formula & space group & theory & near-Fermi-level density of states (DOS, window half-width ≈ 0.2 eV) [states/eV per atom] \\
\hline
WNbS$_{2}$Se$_{2}$ & P-6m2, #187 & RPBE & 0.493 \\